Simulation summary

formula, space group, case, functional, result
tetragonal ordered Pt3Ga0.5Al0.5, P4/mmm, -, r²SCAN, calculated band gap with spin-orbit coupling 0.00 eV
orthorhombic Cl5CsK2Pu, Immm, -, r2SCAN+rVV10, calculated band gap with spin-orbit coupling 0.00 eV
monoclinic HfSe4Sn, C2/m, -, r2SCAN+rVV10, calculated band gap with spin-orbit coupling 0.00 eV
monoclinic Al3Ti6W, P21/m, -, r²SCAN, calculated band gap with spin-orbit coupling 0.00 eV
tetragonal Hf2MgZn2, P4/mbm, -, r²SCAN, calculated band gap with spin-orbit coupling 0.00 eV
tetragonal AuInMgPt, P4mm, -, r²SCAN, calculated band gap with spin-orbit coupling 0.00 eV
tetragonal CoMg30O32Sn, P4/mmm, -, HSE06, calculated band gap with spin-orbit coupling 2.24 eV
hexagonal As2Ca6Pt, P-62m, -, r2SCAN+rVV10, calculated band gap with spin-orbit coupling 0.00 eV
Y4SbTe3, Pm-3m, -, r2SCAN+rVV10, calculated band gap with spin-orbit coupling 0.00 eV
cubic Os2Pu, Fd-3m, -, r²SCAN, calculated band gap with spin-orbit coupling 0.00 eV
As2Te1.889Se1.111, C2/m, random-alloy phase, HSE06, calculated band gap with spin-orbit coupling 0.77 eV; calculated least direct gap 0.97 eV; calculated gap bowing 0.34 eV
Mg3Ir, Pnma, -, r²SCAN, calculated band gap with spin-orbit coupling 0.00 eV
ScHfNi2Sb2, I-42d, -, r²SCAN, calculated band gap with spin-orbit coupling 0.00 eV
Mg4HfSn4GeF30, P1, -, HSE06, calculated band gap with spin-orbit coupling 4.95 eV
(Cu0.75Au0.25)2O, Pn-3m, random-alloy phase, HSE06, calculated band gap with spin-orbit coupling 1.57 eV; calculated gap bowing 0.57 eV; bowing with spin-orbit coupling 0.45 eV
orthorhombic InSe4SnZn, Imma, -, HSE06, calculated band gap with spin-orbit coupling 0.00 eV